First-principles data

- triclinic CsSnS3 (space group P-1, triclinic): HSE06 cell volume V (10 atoms) 332.3 Å³
- monoclinic Te4Sb3AsBr4 (space group Cm, monoclinic): HSE06+D3(BJ) cell volume V 730.3 Å³, number of atoms in the cell 24
- monoclinic PuTaO4 (space group P2/c, monoclinic): r2SCAN cell volume V 157.8 Å³, number of formula units Z 2
- ilmenite-type lithium metatantalate (space group R-3, rhombohedral): PBEsol cell volume V (hexagonal axes) 333.3 Å³, number of atoms in the cell 30, volume per atom 11.11 Å³